Simulation summary

Q: What does r2SCAN+rVV10 give for aluminum thiophosphate (AlPS4) (C2/m)?
A: The electron effective mass is 0.66 electron masses.

Q: What does r2SCAN+rVV10 give for Rh2S2BrCl (Cm)?
A: The electron effective mass is 0.55 electron masses.

Task: estimate the r²SCAN result for cesium gold oxide (Cs7Au5O2) (Immm).
Answer: electron effective mass 0.44 electron masses

Q: What does r2SCAN+rVV10 give for La2Te2S (Ibam)?
A: The electron effective mass is 0.44 electron masses.

Q: What does r2SCAN+rVV10 give for sodium tetrahydroxyborate (NaB(OH)4) (P21/c)?
A: The electron effective mass is 0.56 electron masses.

Q: What does MS0 give for cesium cadmium bismuth chloride (Cs4CdBi2Cl12) (R-3m)?
A: The electron effective mass is 0.61 electron masses.

Q: What does r2SCAN+rVV10 give for magnesium zinc telluride (MgZnTe2) (Pmc21)?
A: The electron effective mass is 0.19 electron masses.

Q: What does r2SCAN+U give for Ca3Co2Si4O14 (Cm)?
A: The electron effective mass is 32.00 electron masses.

Q: What does HSE06+D3 give for COSe (R3m) ((10-10) plane strained biaxially by +3%)?
A: The electron effective mass is 1.44 electron masses.

Task: estimate the LDA result for K2LiSb (R3m).
Answer: electron effective mass 0.16 electron masses

Task: estimate the r²SCAN result for BiReO4(OH)2 (P1).
Answer: electron effective mass 1.60 electron masses

Task: estimate the r2SCAN+rVV10 result for cesium rubidium tin arsenide (CsRbSn2As2) (P3m1).
Answer: electron effective mass 0.14 electron masses

Q: What does HSE06 give for yttrium scandium indium nitride (Y2ScInN4) (P4/mmm)?
A: The electron effective mass is 0.11 electron masses.

Q: What does r2SCAN+U give for CsFeO4 (Pnma)?
A: The electron effective mass is 16.00 electron masses.

Task: estimate the HSE06 result for Sr-122 (SrFe2As2) (I4/mmm).
Answer: electron effective mass 0.26 electron masses

Q: What does r²SCAN give for Rb2Pu3TiO12 (R-3m)?
A: The electron effective mass is 36.00 electron masses.

Q: What does r2SCAN+rVV10 give for Rb2NbCl5F (I4mm)?
A: The electron effective mass is 3.20 electron masses.

Q: What does r²SCAN give for rubidium thallium fluoride (RbTlF2) (Pmc21)?
A: The electron effective mass is 0.47 electron masses.

Q: What does GLLB-SC give for Rb2GeClBr5 (I4mm) ((001) plane strained biaxially by +0.8%)?
A: The electron effective mass is 0.53 electron masses.

Q: What does r²SCAN give for CsH3F4 (R-3c)?
A: The electron effective mass is 0.55 electron masses.

Q: What does r²SCAN give for rubidium gold silver sulfide (Rb2AuAgS2) (C2/m)?
A: The electron effective mass is 0.38 electron masses.

Q: What does HLE16 give for Al3GaS3Se3 (R3)?
A: The electron effective mass is 0.15 electron masses.

Q: What does r2SCAN+rVV10 give for gallium sesquisulfide (Ga2S3) (R-3m)?
A: The electron effective mass is 0.26 electron masses.

Q: What does r2SCAN+U give for MnAl2Sb2(PO4)6 (P21/c)?
A: The electron effective mass is 0.76 electron masses.

Task: estimate the r2SCAN+rVV10 result for C12H12HoNaO12 (C2221).
Answer: electron effective mass 3.50 electron masses

Q: What does r2SCAN+U give for Ag2PbFeF8 (P2/m)?
A: The electron effective mass is 3.60 electron masses.

Task: estimate the r2SCAN+rVV10 result for rhodium iridium chloride (RhIrCl6) (C2).
Answer: electron effective mass 3.10 electron masses

Q: What does r2SCAN+U give for iron titanium oxide (Fe4Ti2O9) (Cc)?
A: The electron effective mass is 16.00 electron masses.

Task: estimate the r2SCAN+rVV10 result for BN2H7 (Pbcn).
Answer: electron effective mass 0.75 electron masses

Task: estimate the r2SCAN+rVV10 result for In3SeCl7 (P3m1).
Answer: electron effective mass 0.43 electron masses

Q: What does WC give for Li2CuPS4 (I-42m)?
A: The electron effective mass is 0.49 electron masses.

Q: What does r2SCAN+rVV10 give for potassium sodium gold sulfide (KNa2AuS2) (Pnnm)?
A: The electron effective mass is 0.71 electron masses.